Computed values

r²SCAN+rVV10 shifted to the HSE06 gap predicts that triclinic C26H30Co2N16O6 (P-1) has a computed absorption onset energy minus bandgap of 0.02 eV, a coefficient of direct absorption for 589 nm light of 0.00 per μm and a theoretical maximum power conversion efficiency of a 0.5 μm thick solar cell from direct absorption of 15.7 %.
r²SCAN shifted to the HSE06 gap predicts that triclinic Li3MnTi2Se6 (lithium manganese titanium selenide) (P-1) has a computed absorption onset energy minus bandgap of 0.21 eV, a threshold energy for direct absorption of 10 per micrometer of 1.63 eV, a coefficient of direct absorption for 589 nm light of 25 per μm and a theoretical maximum power conversion efficiency of a 0.5 μm thick solar cell from direct absorption of 27.7 %.
r²SCAN+rVV10 shifted to the HSE06 gap predicts that tetragonal MnAl2Po4 (I-42m) has a computed absorption onset energy minus bandgap of 0.09 eV, a threshold energy for direct absorption of 10 per micrometer of 2.26 eV, a coefficient of direct absorption for 589 nm light of 7.8 per μm and a theoretical maximum power conversion efficiency of a 0.5 μm thick solar cell from direct absorption of 29.7 %.
r²SCAN+rVV10 shifted to the HSE06 gap predicts that monoclinic CsKTiSeS2 (C2/m) has a computed absorption onset energy minus bandgap of 0.20 eV, a threshold energy for direct absorption of 10 per micrometer of 3.34 eV, a coefficient of direct absorption for 589 nm light of 0.00 per μm and a theoretical maximum power conversion efficiency of a 0.5 μm thick solar cell from direct absorption of 12.1 %.
r²SCAN+rVV10 shifted to the HSE06 gap gives tetragonal Rb2TaSBr5 (I4mm) a computed absorption onset energy minus bandgap of 0.53 eV, a threshold energy for direct absorption of 10 per micrometer of 3.69 eV, a coefficient of direct absorption for 589 nm light of 0.00 per μm and a theoretical maximum power conversion efficiency of a 0.5 μm thick solar cell from direct absorption of 3.0 %.
r²SCAN shifted to the HSE06 gap predicts that trigonal Ca3P2S8 (P-3m1) has a computed absorption onset energy minus bandgap of 1.05 eV, a threshold energy for direct absorption of 10 per micrometer of 4.15 eV, a coefficient of direct absorption for 589 nm light of 0.00 per μm and a theoretical maximum power conversion efficiency of a 0.5 μm thick solar cell from direct absorption of 1.6 %.
r²SCAN+rVV10 shifted to the HSE06 gap predicts that monoclinic Tl5PuTe4 (thallium plutonium telluride) (C2/m) has a computed absorption onset energy minus bandgap of 0.37 eV, a threshold energy for direct absorption of 10 per micrometer of 1.68 eV, a coefficient of direct absorption for 589 nm light of 24 per μm and a theoretical maximum power conversion efficiency of a 0.5 μm thick solar cell from direct absorption of 15.9 %.
r²SCAN shifted to the HSE06 gap predicts that Mn2Hf3S8 (C2/m) has a computed absorption onset energy minus bandgap of 0.49 eV, a threshold energy for direct absorption of 10 per micrometer of 2.60 eV, a coefficient of direct absorption for 589 nm light of 1.1 per μm and a theoretical maximum power conversion efficiency of a 0.5 μm thick solar cell from direct absorption of 16.0 %.
r²SCAN+rVV10 shifted to the HSE06 gap gives monoclinic Sn2SiSe4 (P21/m) a computed absorption onset energy minus bandgap of 0.65 eV, a threshold energy for direct absorption of 10 per micrometer of 2.34 eV, a coefficient of direct absorption for 589 nm light of 2.7 per μm and a theoretical maximum power conversion efficiency of a 0.5 μm thick solar cell from direct absorption of 15.0 %.
r²SCAN+rVV10 shifted to the HSE06 gap gives rhombohedral Ba4PuS6 (barium plutonium sulfide) (R-3c) a computed absorption onset energy minus bandgap of 0.33 eV, a threshold energy for direct absorption of 10 per micrometer of 3.04 eV, a coefficient of direct absorption for 589 nm light of 0.00 per μm and a theoretical maximum power conversion efficiency of a 0.5 μm thick solar cell from direct absorption of 11.4 %.
r²SCAN+rVV10 shifted to the HSE06 gap predicts that TlLuMnSe3 (Cmcm) has a computed absorption onset energy minus bandgap of 0.22 eV, a threshold energy for direct absorption of 10 per micrometer of 3.00 eV, a coefficient of direct absorption for 589 nm light of 0.00 per μm and a theoretical maximum power conversion efficiency of a 0.5 μm thick solar cell from direct absorption of 9.0 %.
r²SCAN shifted to the HSE06 gap predicts that CaCuMg14O16 (P4/mmm) has a computed absorption onset energy minus bandgap of 0.69 eV, a threshold energy for direct absorption of 10 per micrometer of 3.12 eV, a coefficient of direct absorption for 589 nm light of 0.00 per μm and a theoretical maximum power conversion efficiency of a 0.5 μm thick solar cell from direct absorption of 2.3 %.
r²SCAN+rVV10 shifted to the HSE06 gap gives monoclinic Ba3P2Se8 (P21/c) a computed absorption onset energy minus bandgap of 0.54 eV, a threshold energy for direct absorption of 10 per micrometer of 3.15 eV, a coefficient of direct absorption for 589 nm light of 0.016 per μm and a theoretical maximum power conversion efficiency of a 0.5 μm thick solar cell from direct absorption of 10.3 %.
r²SCAN+rVV10 shifted to the HSE06 gap predicts that Nb6SI9 (P-1) has a computed absorption onset energy minus bandgap of 0.03 eV, a threshold energy for direct absorption of 10 per micrometer of 1.35 eV, a coefficient of direct absorption for 589 nm light of 11 per μm and a theoretical maximum power conversion efficiency of a 0.5 μm thick solar cell from direct absorption of 31.1 %.
r²SCAN+rVV10 shifted to the HSE06 gap predicts that triclinic Gd6RhCl10 (gadolinium rhodium chloride) (P-1) has a computed absorption onset energy minus bandgap of 0.12 eV, a threshold energy for direct absorption of 10 per micrometer of 1.39 eV, a coefficient of direct absorption for 589 nm light of 19 per μm and a theoretical maximum power conversion efficiency of a 0.5 μm thick solar cell from direct absorption of 14.8 %.
r²SCAN shifted to the HSE06 gap gives orthorhombic TlCuPaS3 (thallium copper protactinium sulfide) (Cmcm) a computed absorption onset energy minus bandgap of 0.06 eV, a threshold energy for direct absorption of 10 per micrometer of 2.61 eV, a coefficient of direct absorption for 589 nm light of 0.00 per μm and a theoretical maximum power conversion efficiency of a 0.5 μm thick solar cell from direct absorption of 15.3 %.
r²SCAN+rVV10 shifted to the HSE06 gap predicts that monoclinic CuOsBr6 (copper osmium bromide) (C2/m) has a computed absorption onset energy minus bandgap of 0.04 eV, a threshold energy for direct absorption of 10 per micrometer of 1.70 eV and a theoretical maximum power conversion efficiency of a 0.5 μm thick solar cell from direct absorption of 28.0 %.
r²SCAN+U shifted to the HSE06 gap gives trigonal GdAg2FeO4 (gadolinium silver iron oxide) (P-3m1) a computed absorption onset energy minus bandgap of 0.03 eV, a threshold energy for direct absorption of 10 per micrometer of 3.26 eV, a coefficient of direct absorption for 589 nm light of 0.00 per μm and a theoretical maximum power conversion efficiency of a 0.5 μm thick solar cell from direct absorption of 13.9 %.
r²SCAN shifted to the HSE06 gap predicts that orthorhombic cobalt phosphosulphide (Pca21) has a computed absorption onset energy minus bandgap of 0.43 eV, a threshold energy for direct absorption of 10 per micrometer of 2.66 eV, a coefficient of direct absorption for 589 nm light of 0.00 per μm and a theoretical maximum power conversion efficiency of a 0.5 μm thick solar cell from direct absorption of 9.1 %.
r²SCAN shifted to the HSE06 gap predicts that trigonal BaMg2CrH8 (barium magnesium chromium hydride) (P-3m1) has a computed absorption onset energy minus bandgap of 0.25 eV, a threshold energy for direct absorption of 10 per micrometer of 1.53 eV and a theoretical maximum power conversion efficiency of a 0.5 μm thick solar cell from direct absorption of 24.2 %.
r²SCAN+U shifted to the HSE06 gap gives triclinic MnVF6 (manganese vanadium fluoride) (P-1) a computed absorption onset energy minus bandgap of 0.02 eV, a threshold energy for direct absorption of 10 per micrometer of 2.50 eV, a coefficient of direct absorption for 589 nm light of 0.00 per μm and a theoretical maximum power conversion efficiency of a 0.5 μm thick solar cell from direct absorption of 12.2 %.
r²SCAN+U shifted to the HSE06 gap predicts that ZnFeO3 (P-1) has a computed absorption onset energy minus bandgap of 0.14 eV, a threshold energy for direct absorption of 10 per micrometer of 2.15 eV, a coefficient of direct absorption for 589 nm light of 6.2 per μm and a theoretical maximum power conversion efficiency of a 0.5 μm thick solar cell from direct absorption of 19.3 %.
r²SCAN+rVV10 shifted to the HSE06 gap gives anti-K2NiF4-type Ca4Bi2O a computed absorption onset energy minus bandgap of 0.32 eV, a threshold energy for direct absorption of 10 per micrometer of 2.18 eV, a coefficient of direct absorption for 589 nm light of 6.7 per μm and a theoretical maximum power conversion efficiency of a 0.5 μm thick solar cell from direct absorption of 21.7 %.
r²SCAN+rVV10 shifted to the HSE06 gap predicts that RbCeTe4 (P4/nbm) has a computed absorption onset energy minus bandgap of 0.24 eV, a threshold energy for direct absorption of 10 per micrometer of 2.09 eV, a coefficient of direct absorption for 589 nm light of 11 per μm and a theoretical maximum power conversion efficiency of a 0.5 μm thick solar cell from direct absorption of 24.1 %.